{"formula": "Ca3PdSn3Ge2 (calcium palladium tin germanide)", "sg": "P-62m", "xc": "r2SCAN", "bare intraband plasma frequency ħω_p [eV]": 4.30, "smallest principal Drude plasma energy ħω_p [eV]": 3.57, "lowest plasmon excitation energy [eV]": 13.16, "plasmonic quality factor −ε_1/ε_2 at 633 nm": 0.12, "opaque-surface solar absorptance α_sol [%]": 43, "VLT (10 nm film) [%]": 24}
{"formula": "SrGd2O4 (strontium gadolinium oxide)", "sg": "Fd-3m", "xc": "r2SCAN", "m_e* (DOS) [m_0]": 0.47, "effective conduction band density of states (300 K) [cm⁻³]": 8e+18, "separation between the lowest conduction band and the next one of the same spin [eV]": 0.35, "hole effective mass [m_0]": 1.5, "hole density-of-states effective mass [m_0]": 2.0, "N_V (300 K) [cm⁻³]": 6.9e+19}
{"formula": "MgIn2 intermetallic", "sg": "P-62m", "xc": "WC", "computed VBM–CBM gap [eV]": 0.00}
{"formula": "HgZnGe2O6", "sg": "R3", "xc": "PBEsol", "C13 [GPa]": 104.8, "C33 [GPa]": 289.9, "C44 [GPa]": 81.58, "Poisson's ratio (Voigt–Reuss–Hill average)": 0.283, "polycrystalline longitudinal elastic wave velocity v_l [km s⁻¹]": 6.218, "S-wave velocity of the polycrystalline material [km s⁻¹]": 3.421}
{"formula": "ScRb3Sb2Se6", "sg": "C2/m", "xc": "r2SCAN+rVV10", "computed minimum direct band gap with spin-orbit coupling [eV]": 1.46}
{"formula": "V3W2Mo3", "sg": "Immm", "xc": "r2SCAN", "density of states at the Fermi level [per eV per atom]": 0.47}
{"formula": "Cd3PI2Cl", "sg": "Pm", "xc": "HSE06", "computed E_g (direct) [eV]": 2.14, "computed band gap with SOC [eV]": 2.10, "computed minimum direct band gap with spin-orbit coupling [eV]": 2.10}
{"formula": "Cs2OsCl6 (cesium osmium chloride)", "sg": "Fm-3m", "xc": "r2SCAN+rVV10", "magnetic moment at the Os site [μB]": 1.21, "magnetic moment at the Cl site [μB]": 0.05}
{"formula": "Ag4SbSe4", "sg": "C2/m", "xc": "r2SCAN+rVV10", "real part of the dielectric constant at a wavelength of 633 nm": 12, "imaginary part of the dielectric function at 633 nm": 9.3}
{"formula": "Sc4IrAg", "sg": "F-43m", "xc": "r2SCAN", "Ag-site V_zz [×10²¹ V/m²]": -3.08, "asymmetry parameter η of the Ag EFG tensor": 0.00}
{"formula": "Cr2SiO4", "sg": "Fddd", "xc": "r2SCAN+U shifted to the HSE06 gap", "static refractive index n(0)": 1.91, "optical permittivity ε_opt": 3.64, "n(589 nm)": 1.95, "long-wavelength birefringence": 0.098, "birefringence (λ = 589 nm)": 0.118, "Abbe value": 33}
{"formula": "TiTa2VC4 (titanium tantalum vanadium carbide)", "sg": "P2/m", "xc": "r2SCAN", "net spin moment [μ_B/atom]": 0.00}
{"formula": "HfAgAuIn intermetallic", "sg": "F-43m", "xc": "r2SCAN", "volume per atom [Å³/atom]": 19.0}
{"formula": "ZrP2Se6", "sg": "R3", "xc": "r2SCAN+rVV10", "incompressibility [GPa]": 18}
{"formula": "CdMgSeS", "sg": "P1", "xc": "PET-MAD-S 1.6 (machine-learned potential)", "volume per atom [Å³/atom]": 25.0}
{"formula": "Ta4Ca3O12F2", "sg": "R-3m", "case": "holes", "xc": "HSE06 + spin-orbit coupling", "S (300 K, doping 1e+18 cm⁻³) [uV/K]": 732, "S (300 K, doping 1e+19 cm⁻³) [uV/K]": 534, "S (300 K, doping 1e+20 cm⁻³) [uV/K]": 336, "S (300 K, doping 1e+21 cm⁻³) [uV/K]": 142}
{"formula": "Li3Nd2(BO3)3", "sg": "P21/c", "xc": "r2SCAN", "incompressibility [GPa]": 111}
{"formula": "Ti3GeSi5", "sg": "C2", "xc": "RPBE", "RPBE ΔE_ads(*N) [eV]": -1.20}
{"formula": "Cmcm Fe3Al2Si4(010) on Pm-3m CsPbF3(100)", "xc": "r2SCAN+rVV10", "smallest cross-interface atomic separation [Å]": 1.72, "interface dipole Δ [eV]": -0.03}
{"formula": "amorphous AsSbTeS (atomic ratio As:Sb:Te:S = 5:25:45:25)", "xc": "r2SCAN+rVV10", "remark": "a learned potential made the glass", "density [g/cm³]": 5.17}
{"formula": "BaCu4Ga4 intermetallic", "sg": "I4/m", "xc": "r2SCAN", "bare intraband plasma frequency ħω_p [eV]": 2.87, "smallest principal Drude plasma energy ħω_p [eV]": 2.34, "lowest plasmon excitation energy [eV]": 11.70, "plasmonic quality factor −ε_1/ε_2 at 633 nm": 0.10, "opaque-surface solar absorptance α_sol [%]": 37, "VLT (10 nm film) [%]": 16}
{"formula": "KNd3Te8 (potassium neodymium telluride)", "sg": "P21/c", "xc": "r2SCAN+rVV10", "first-neighbor distance r(Te–Te) [Å]": 2.85, "nearest-neighbour Nd–Te distance [Å]": 3.21, "nearest-neighbour K–Te distance [Å]": 3.53}
{"formula": "EuAl2Si2O8", "sg": "P-3c1", "xc": "r2SCAN shifted to the HSE06 gap", "optical absorption edge at 1 μm⁻¹ (direct transitions only) [eV]": 4.61, "computed offset of the absorption onset above the band gap [eV]": 1.64, "optical absorption edge at 10 μm⁻¹ (direct transitions only) [eV]": 5.01, "589 nm absorption coefficient due to k-conserving transitions [per μm]": 0.00, "ideal solar cell efficiency for a 0.5 μm thick absorber with direct absorption only [%]": 0.1}
{"formula": "Ba4Zn3Ga5 intermetallic", "sg": "P-6m2", "xc": "r2SCAN", "energy above the lowest-energy combination of other phases [meV atom⁻¹]": 31, "total DOS at the Fermi energy [per eV per atom]": 0.56}
{"formula": "ScRuNiZn intermetallic", "sg": "Pmmm", "xc": "PET-OMat-S (machine-learned potential)", "wavenumber of the lowest-lying optical phonon at the Brillouin zone centre (negative if imaginary) [cm-1]": 116.9}
{"formula": "Cu2LuCeO2S2", "sg": "P4mm", "xc": "r2SCAN shifted to the HSE06 gap", "computed offset of the absorption onset above the band gap [eV]": 0.01, "optical absorption edge at 10 μm⁻¹ (direct transitions only) [eV]": 3.20, "589 nm absorption coefficient due to k-conserving transitions [per μm]": 0.00, "ideal solar cell efficiency for a 0.5 μm thick absorber with direct absorption only [%]": 10.7}
{"formula": "BiBaBS4", "sg": "C2/m", "case": "boron vacancy defect, in the growth regime where the defect forms most readily", "xc": "r2SCAN with HSE06 band edges", "formation energy (charge +3, Fermi level at VBM) [eV]": -3.04, "formation energy (charge +2, Fermi level at VBM) [eV]": -2.01, "formation energy (charge +1, Fermi level at VBM) [eV]": -0.97, "formation energy (charge -1, Fermi level at VBM) [eV]": 2.32, "formation energy (charge -2, Fermi level at VBM) [eV]": 4.43, "formation energy (charge -3, Fermi level at VBM) [eV]": 5.90}
{"formula": "Cu2PtO5 (copper platinum oxide)", "sg": "C2/c", "case": "(0 0 1) slab, terminated by half a layer of O over half a layer of Pt, half a layer of O and O", "xc": "r2SCAN", "tensile surface stress τ averaged over in-plane directions [N/m]": 0.2}
{"formula": "Hf2CrN3 (hafnium chromium nitride)", "sg": "P-3m1", "case": "manganese dopant on a chromium site, 1 out of 8", "xc": "HISS", "total spin magnetic moment of the cell [μB]": 20.36, "largest local magnetic moment (spin contribution) [μB]": 4.273}
{"formula": "Cu3Hg2Al2", "sg": "I4/mmm", "xc": "r2SCAN", "density [g/cm³]": 9.71, "energy above the lowest-energy combination of other phases [meV atom⁻¹]": 164, "E_coh [eV atom⁻¹]": 2.83, "total DOS at the Fermi energy [per eV per atom]": 0.32}
{"formula": "La2MgIr2 intermetallic", "sg": "Immm", "xc": "r2SCAN", "worst-axis ρ_0λ [×10⁻¹⁶ Ω m²]": 19.4}
{"formula": "ZrK2Ge2O7", "sg": "C2/c", "case": "temp. 300 K", "xc": "r2SCAN", "κ_L,a [W/m-K]": 2.3, "b-direction phonon thermal conductivity k_ph [W/m-K]": 2.2, "κ_ph ∥ c [W/m-K]": 2.0}